DFT results

crystal  symmetry  functional  enthalpy of formation [eV atom⁻¹]
Cs2AsP2  C2/m, #12  PET-OMat-S (machine-learned potential)  -0.5